Within r2SCAN+rVV10, InAlS3 (space group Cmc21) is found to have a vibrational free energy (50 K) of 42 meV/atom, a vibrational free energy (100 K) of 39 meV/atom, a vibrational free energy (200 K) of 25 meV/atom, a vibrational free energy (600 K) of -115 meV/atom and a vibrational free energy (1000 K) of -326 meV/atom. Within r2SCAN+rVV10, rhombohedral GaGeSe (space group R-3m, #166) (300 K) is found to have a frequency below which heat is carried (50%) of 55 cm-1 and a frequency below which heat is carried (90%) of 105 cm-1.